First-principles data

CsLaZr₂O₆ [Amm2, #38] by DFT (r2SCAN) -> unit cell volume 293.6 Å³, number of atoms in the cell 20, volume per atom 14.68 Å³
WTi₂VO₈ [C222, #21] by DFT (PBEsol) -> unit cell volume (24 atoms) 272.9 Å³
Lu [P63/mmc] by DFT (PBEsol) -> unit cell volume (2 atoms) 55.01 Å³
Cs₂RbInBi₂ [Ibam, #72] by r²SCAN+rVV10 -> unit cell volume (Z = 4) 1107 Å³
Ti₂TaSn [Cmcm, #63] by rev-vdW-DF2 -> unit cell volume 290.9 Å³, number of atoms in the cell 16
GdPt [Pnma, #62] by r²SCAN+D4 -> unit cell volume (8 atoms) 179.0 Å³
Ga₂NAs [Pmc2₁, #26] by hybrid DFT (HSE06) -> unit cell volume 131.0 Å³, number of formula units Z 2
Ca₄PBr₅ [C2/m, #12] by DFT (PBEsol) -> unit cell volume (20 atoms) 594.0 Å³, volume per atom 29.70 Å³